Computed values

DFT-HSE06 run on Sr3Si2As4 (space group C2/c) finished: unit cell volume (36 atoms) = 976.7 Å³
DFT-HSE06 run on CaAlTiN3 (space group Cc) finished: unit cell volume (24 atoms) = 312.2 Å³
r²SCAN+rVV10 run on Ti2TaS5 (space group Cmcm) finished: unit cell volume (Z = 16) = 2305 Å³
DFT-PBE run on GaSb-I finished: unit cell volume = 239.1 Å³, number of atoms in the cell = 8, volume per atom = 29.89 Å³